DFT results

When monoclinic C₃H₄CuN₃S in P2₁/c is calculated with r²SCAN+rVV10, the single-crystal elastic constant C11 is 44.1 GPa, the single-crystal elastic constant C12 is 18.8 GPa, the single-crystal elastic constant C13 is 26.4 GPa, the single-crystal elastic constant C22 is 38.0 GPa, the single-crystal elastic constant C23 is 20.4 GPa and the single-crystal elastic constant C33 is 45.9 GPa.

When NpBr4F in I4/m is calculated with r²SCAN+rVV10, the absolute local spin moment on Np including SOC is 1.98 Bohr magnetons and the total spin magnetic moment with spin-orbit coupling is 1.88 μB per formula unit.

We ran r²SCAN on coesite (SiO₂) ((100)-plane biaxial strain: +2%) and found that its maximum distance from Si to its first-shell neighbors is 1.630 angstrom and its (100) out-of-plane strain is -0.983 %.

We ran r²SCAN on tetragonal GaZn₂Ir₄Ti in P4/mmm and found that its Ti 3d orbital occupancy per atom is 2.8, its normalized first moment of the occupied Ti 3d projected density of states about E_F is -3.07 eV, its Ir 5d orbital occupancy per atom is 8.2, its normalized first moment of the occupied Ir 5d projected density of states about E_F is -3.04 eV, its Zn 3d orbital occupancy per atom is 9.9 and its normalized first moment of the occupied Zn 3d projected density of states about E_F is -7.29 eV.

We ran r²SCAN+rVV10 on monoclinic TbNd₂Na₃Se₆ in C2/m and found that its m_h* (⊥ ab plane) is 0.92 m_0, its effective hole mass parallel to a is 1.1 m_0 and its hole effective mass along b is 1.2 m_0.

We ran r²SCAN+U on monoclinic Mn₂BaSi₂O₇ in C2/c and found that its density is 4.15 g/cm^3 and its decomposition energy ΔE_d (compound minus competing phases) is -5 meV per atom.

We ran r²SCAN on monoclinic CoMgLa₂ in C2/m and found that its magnitude of the Co quadrupole coupling constant is 85.9 MHz and its max. NQR freq. (Co) is 18.0 MHz.

We ran r²SCAN+U on triclinic FeAsO₄ in P-1 (T = 600 K) and found that its median mean free path of heat-carrying phonons is 18 nm, its median velocity of the phonons responsible for heat conduction is 2.6 km s⁻¹ and its median relaxation time of heat-carrying phonons is 6.0 ps.

We ran HSE on Al on Ge's site next to Y on Ge's site in α-quartz GeO2 in P3121 (remark: Al_Ge–Y_Ge can rearrange into a lower defect; the host may rearrange around Al_Ge–Y_Ge(+2); Y_Ge can rearrange into a lower defect; the host may rearrange around Y_Ge(+2); a lower state of Y_Ge(+2) may be missing) and found that its binding energy of the complex (Fermi level at the host's own trapped hole's level, energy cost of separating the pair) is 0.12 eV.

We ran r²SCAN+SOC on hexagonal FeZr₆Te₂ in P-62m and found that its Fe orbital magnetic moment (spin quantization axis along c) is 0.056 Bohr magnetons.

When the (100) surface of Nb2TiMoC4 in I-4m2 (8.8 Å film) is calculated with r²SCAN, the density of states within about 0.2 eV of the Fermi energy is 0.451 states/eV per atom.

When cubic Mg₂Sc₆CS in Fm-3m is calculated with r²SCAN, the electric field gradient V_zz at Sc is -6.30 ×10²¹ V/m², the asymmetry parameter of the electric field gradient at Sc is 0.00, the magnitude of the Sc quadrupole coupling constant is 33.5 MHz, the max. NQR freq. (Sc) is 7.18 MHz, the electric field gradient V_zz at Mg is 0.00 ×10²¹ V/m² and the electric field gradient V_zz at C is 0.00 ×10²¹ V/m².

We ran r²SCAN+rVV10 on orthorhombic PdYBaSe₃ in Pnma and found that its Ba 5p orbital occupancy per atom is 6.0, its normalized first moment of the occupied Ba 5p projected density of states about E_F is -13.11 eV, its Y 4d orbital occupancy per atom is 1.8, its Pd 4d orbital occupancy per atom is 9.2, its normalized first moment of the occupied Pd 4d projected density of states about E_F is -2.59 eV and its Se 4p orbital occupancy per atom is 4.9.

When Cu6VWSe8 in F-43m is calculated with r²SCAN, the ⟨V_Bader⟩(Cu) is 14.6 Å³, the ⟨V_Bader⟩(V) is 10.4 Å³, the ⟨V_Bader⟩(W) is 15.5 Å³ and the ⟨V_Bader⟩(Se) is 30.1 Å³.

When cubic GaIn₃O₆ in Ia-3 is calculated with r²SCAN, the ratio of bulk modulus to shear modulus is 2.46, the longitudinal acoustic velocity is 6.28 km s⁻¹, the transverse sound velocity is 3.22 km s⁻¹, the average acoustic velocity is 3.61 km s⁻¹, the Debye temperature θ_D is 466 K and the κ_ph,min is 1.3 W/(m K).

We ran r²SCAN+rVV10 on tetragonal Sn₅AsTe₄ in I4/mmm and found that its formation energy from the elements is -0.20 eV atom⁻¹.